- MnSrSbF in P4/nmm: DFT (r2SCAN) Curie-Weiss temperature θ<sub>CW</sub> -1950 K
- Li3MnSiO4(CO3) in P21/m: r2SCAN+U Curie-Weiss temperature θ<sub>CW</sub> -12 K
- MnP<sub>2</sub>O<sub>7</sub> in P-1: r2SCAN+U Curie-Weiss temperature θ<sub>CW</sub> 8.2 K
- FeNa<sub>6</sub>F<sub>8</sub> in Immm: r2SCAN+U Curie-Weiss temperature θ<sub>CW</sub> -0.98 K